Crystal	Space group	Theory	Result
NbNi2Al3	P4/mmm, No. 123	r²SCAN	cell volume V 79.98 Å³; number of formula units Z 1; volume per atom 13.33 Å³
phosphorus pentasulfide	Cc, No. 9	r2SCAN+D4	unit cell volume (56 atoms) 1645 Å³; volume per atom 29.38 Å³
ZrZnIn2	P4/mmm, No. 123	PBEsol	cell volume (Z = 1) 77.98 Å³; volume per atom 19.50 Å³
Tl2SrSb4Si4O20	Pc, No. 7	r2SCAN+rVV10	unit-cell volume (Z = 2) 886.0 Å³; volume per atom 14.29 Å³
Ga2S2Te	Cc, No. 9	r²SCAN	unit cell volume 521.6 Å³; number of formula units Z 4
ZnGa2Al3	P-3m1, No. 164	PBEsol	conventional cell volume (6 atoms) 97.32 Å³; volume per atom 16.22 Å³
Li2PbGeS4	I-42m, No. 121	r²SCAN	volume of the unit cell (Z = 2) 336.0 Å³; volume per atom 21.00 Å³
PtCu2Ti	F-43m, No. 216	SevenNet-0 (machine-learned potential)	unit cell volume (16 atoms) 222.4 Å³
Sc3AlB4	Pmmm, No. 47	r²SCAN	unit cell volume 97.28 Å³; number of formula units Z 1
gamma-gallium selenide	R3m, No. 160	PET-MAD-S 1.6+D3(BJ) (machine-learned potential)	volume of the conventional unit cell (hexagonal axes) 292.7 Å³; number of atoms in the cell 12
Ti4PbSb	P-6m2, No. 187	SevenNet-l3i5 (machine-learned potential)	cell volume 112.1 Å³; number of atoms in the cell 6
ordered Al0.5Ga0.5P0.5Sb0.5	Pm, No. 6	PBE	volume of the conventional unit cell 202.4 Å³; number of atoms in the cell 8
CeThN2	R-3m	r²SCAN	unit cell volume (hexagonal axes) 205.0 Å³; number of formula units Z 3
AuSb4Te7	P-3m1, No. 164	HSE06+D3	unit-cell volume (12 atoms) 345.7 Å³
NiCu2Zn	Fm-3m, No. 225	optB88-vdW	volume of the conventional unit cell (Z = 4) 190.8 Å³
In2GaAs3	Cm, No. 8	r²SCAN	volume of the conventional unit cell 317.6 Å³; number of formula units Z 2